## Na2LiInI4 (space group I4/mmm, #139)
r2SCAN meta-GGA results
minimum optical phonon frequency ω_min at the Γ point (imaginary modes negative): -105.3 1/cm

## Hf6CO (space group P-31c, #163)
r2SCAN meta-GGA results
small-sphere absorption in water over the 400–700 nm range: 16 μm²/μm³
small-sphere absorption in water over the 700–1350 nm range: 5.5 μm²/μm³

## LaRh3SiB (space group P-6m2, #187)
DFT-LDA results
formation energy per atom: -0.83 eV/atom

## Bi3ScS6 (space group R-3, #148)
HSE06 hybrid DFT results
calculated smallest direct gap: 2.37 eV
calculated E_g (with SOC): 1.80 eV
calculated E_g^dir (with SOC): 1.80 eV

## ZnSnAs2 (space group R3m, #160)
r2SCAN+rVV10 results
incompressibility: 62 GPa

## spinel ZnCr2S4 (space group Fd-3m, #227), absolute temperature 600 K
r2SCAN meta-GGA results
50% thermal conductivity accumulation frequency: 60 1/cm
90% thermal conductivity accumulation frequency: 158 1/cm

## tetragonal Sn(110) on top of C15 LuIr2(110), lattice match 2
r2SCAN+rVV10 results
work of separation per unit area: 3.16 J m⁻²
shortest interatomic distance across the interface: 2.61 Å
contact potential difference Φ(Sn) − Φ(LuIr2): -0.313 eV

## CsLiLa2Th5Sb8 (space group P3m1, #156)
r2SCAN+rVV10 results
atomic volume: 34.0 Å3/atom

## Rh2PdIn3 (space group P4/mmm, #123)
r2SCAN meta-GGA results
incompressibility: 157 GPa

## Hf2V3Mn (space group R-3m)
r2SCAN meta-GGA results
N_5d(E_F) of Hf in states/(eV·Hf atom): 0.80
N_3d(E_F) of V in states/(eV·V atom): 0.85
N_3d(E_F) of Mn in states/(eV·Mn atom): 0.20

## Ge5F12 (space group P2_1/c, #14)
r2SCAN+rVV10 results
calculated VBM–CBM gap: 4.95 eV

## Mn2Se3 (space group P-3m1, #164)
HSE06 hybrid DFT results
calculated E_g (one spin channel): 2.11 eV

## YSc4Ag5 (space group P4/mmm, #123)
r2SCAN meta-GGA results
principal component of the electric field gradient at the yttrium site: -3.86 ×10²¹ V/m²
EFG asymmetry parameter η at the Y site: 0.00

## FeCo5 (space group P-3m1, #164)
r2SCAN meta-GGA results
Fe 3d electron count per atom (filled states): 6.7
centre of gravity of the occupied Fe 3d states with respect to the Fermi energy: -3.33 eV
Co 3d electron count per atom (filled states): 7.7
centre of gravity of the occupied Co 3d states with respect to the Fermi energy: -3.21 eV

## CaCdMg4Cu4 (space group P-1, #2)
HSE06 hybrid DFT results
formation energy per atom: -0.04 eV/atom

## ScIn2N3 (space group P3m1, #156), (11-20) surface, 5.2 Å thick
TASK results
calculated E_g (direct): 1.601 eV